DFT results

Im-3m Na(110) on Imma Zn2SnO4(010) [spinel (110)] was studied in r2SCAN+rVV10, where its shortest nearest-neighbor distance across the interface equals 2.17 Å and its interface dipole equals -1.49 eV.

Within r2SCAN+rVV10, P3221 SiO2(10-11) on Fm-3m NaBr(110), fit 2 is found to have a shortest nearest-neighbor distance across the interface of 2.14 Å.